Computed values

| Compound | Symmetry | System | Method | Cubic forces at classical thermal displacements percent of harmonic | Four phonon percent of heat carrying phonons scattering | Tunnelling percent of conductivity |
|---|---|---|---|---|---|---|
| PbB4O7 (lead tetraborate) | Pmn21 | 600 K | r2SCAN | 14 | 13 | 20 |
| RbMgI3 (rubidium magnesium iodide) | Pnma | 300 K | r²SCAN+rVV10 | 25 | 12 | 23 |
| O3-sodium chromite | R-3m | 300 K | r²SCAN+U | 15 | 8 | 1 |
| BaSi2P2 | P42mc | at 300 K | r2SCAN | 18 | 7 | 5 |
| KTlO | C2/m | 300 K | r²SCAN+rVV10 | 26 | 7 | 5 |
| TiSe5 | Cmcm | 300 K | r²SCAN+rVV10 | 18 | 9 | 4 |
| NaLa2IrO6 | P21/c | at 300 K | r2SCAN | 17 | 5 | 9 |
| CrSbS3 | Pnma | at 600 K | r²SCAN+rVV10 | 24 | 16 | 13 |
| MgZn2WN4 | I-42m | 300 K | r2SCAN | 15 | 5 | 0.00 |
| FeTh2S5 | C2/c | 600 K | r2SCAN | 23 | 9 | 27 |
| Rb6O2Se | P31m | 300 K | r²SCAN+rVV10 | 27 | 13 | 24 |
| SrCaYRuO6 | Pc | 600 K | r2SCAN | 21 | 18 | 40 |
| Ag2F5 | P-1 | 300 K | r2SCAN | 21 | 21 | 43 |
| CaNi2Fe(PO4)3 | Imma | 600 K | r²SCAN+U | 19 | 20 | 32 |
| SnO2 (tin dioxide) | Pbcn | 600 K | r2SCAN | 18 | 5 | 9 |
| 3R-molybdenum ditelluride | - | 600 K | r²SCAN+rVV10 | 19 | 6 | 0.00 |
| MgIn2HfO6 | R3 | 300 K | r2SCAN | 16 | 4 | 3 |
| SrCaZnAs2 | Cmc21 | at 600 K | r²SCAN+rVV10 | 26 | 13 | 17 |
| kesterite Cu2BeSnSe4 | - | 600 K | r2SCAN | 30 | 23 | 6 |
| SrLa2Te4 | I-42d | 300 K | r²SCAN+rVV10 | 17 | 8 | 14 |
| CaMn2O4 | Pbcm | at 600 K | r²SCAN+U | 21 | 19 | 24 |
| AlGeTe3 | P-31m | 600 K | r²SCAN+rVV10 | 26 | 10 | 9 |
| SnGeSi2 | I-42d | 600 K | r2SCAN | 21 | 22 | 1 |
| BaCu2O3 | Cmmm | at 600 K | r2SCAN | 30 | 13 | 10 |